We ran HSE06 on Br3 La3 N2 (space group #63) and found that its calculated electronic band gap is 2.13 eV.

When C3 Hf1 Nb1 V1 (space group #164) is calculated with HISS+SOC, the calculated electronic band gap is 0.00 eV.

We ran PBEsol on Hf1 P2 Sb2 Zr3 (space group #156) (-1% biaxial strain in the (10-10) plane) and found that its calculated electronic band gap is 0.00 eV.

We ran Hartree-Fock on B1 Br1 Cd2 Cl1 O3 Tl1 (space group #146) and found that its calculated electronic band gap is 10.24 eV.

We ran HSE06 on Ba3 Cr1 S5 (space group #193) and found that its calculated electronic band gap is 0.00 eV.

As measured, S3 Sc2 (Fddd) has a band gap of 2.8 eV. When S3 Sc2 (space group #70) is calculated with HSE06, the calculated electronic band gap is 1.92 eV.

We ran MN12-L on Al1 H1 O3 Sr2 (space group #107) and found that its calculated electronic band gap is 4.04 eV.

We ran PBEsol on Co2 Ge1 La1 Si1 (space group #107) (remark: doubtful: it relaxed to a cell whose proportions differ from the given one's by over 8%) and found that its calculated electronic band gap is 0.00 eV.

When Cu6 O8 Ta1 (space group #97) is calculated with HSE06, the calculated electronic band gap is 0.00 eV.

When a substitutionally disordered alloy of Cu$_{0.533}$Ag$_{1.467}$ZnSnS$_4$ (space group #121) is calculated with HSE06, the calculated electronic band gap is 1.19 eV.

When Zr2IrAu (space group Pmc21) (on the lattice of Zr2NiAu) is calculated with r2SCAN, the calculated electronic band gap is 0.00 eV.

We ran r2SCAN on H6 Ir1 Rb1 Sr1 (space group #216) and found that its calculated electronic band gap is 3.45 eV.

We ran HSE06 on Na3 Np1 Te8 Y3 (space group #166) and found that its calculated electronic band gap is 1.30 eV.

When Al2 Bi1 La1 O6 (space group #146) is calculated with CAM-B3LYP+SOC, the calculated electronic band gap is 6.79 eV.

When Be4 Se1 Te3 (space group #121) is calculated with r2SCAN+rVV10, the calculated electronic band gap is 2.36 eV.

We ran r2SCAN on Ca1 H4 Mg1 Ni1 (space group #198) and found that its calculated electronic band gap is 2.17 eV.

We ran GW (G0W0@r2SCAN) on S2 Se1 Zn3 (space group #9) and found that its calculated electronic band gap is 3.31 eV.

When Nb2MoO6 (space group C2) is calculated with r2SCAN+rVV10, the calculated electronic band gap is 0.00 eV.

We ran HSE06 on Pb2VO2F5 (space group P-1) and found that its calculated electronic band gap is 3.88 eV.

We ran r2SCAN on Au5 Cs1 (space group #191) and found that its calculated electronic band gap is 0.00 eV.

When Cs2La2TeSe3 (space group P3m1) (+3% biaxial strain in the (11-20) plane, other dimensions held) is calculated with HSE06, the calculated electronic band gap is 2.37 eV.

We ran r2SCAN on Ir3 Rh3 V2 (space group #38) and found that its calculated electronic band gap is 0.00 eV.

We ran HSE06 on C1 N2 Zr3 (space group #71) and found that its calculated electronic band gap is 0.00 eV.

We ran HSE06 on C$_9$H$_8$N$_2$O$_7$S (space group #2) and found that its calculated electronic band gap is 2.82 eV.